DFT results

Crystal & Space group & Theory & Remark & Result \\
\hline
4H-SiC with an a-Si0.9Ge0.1O2 overlayer & - & r²SCAN with hybrid band edges & a learned potential made the glass; this method failed a lab check: barrier for electrons & CBM of Si0.9Ge0.1O2 relative to 4H-SiC 2.617 eV \\
CeRuH5 & Immm & r²SCAN & - & density of states at the Fermi level 0.48 per eV per atom \\
La5Se5S2 & C2/m & r²SCAN+rVV10 & - & stiffness matrix element C11 99.9 GPa; stiffness matrix element C12 51.2 GPa; stiffness matrix element C13 49.6 GPa; stiffness matrix element C22 113 GPa; stiffness matrix element C23 40.3 GPa; stiffness matrix element C33 96.0 GPa \\
DySBr & Pmmn & r²SCAN+rVV10 & - & one-dimensional rms displacement of Dy atoms at 298 K 0.107 angstrom; one-dimensional rms displacement of S atoms at 298 K 0.107 angstrom; one-dimensional rms displacement of Br atoms at 298 K 0.147 angstrom \\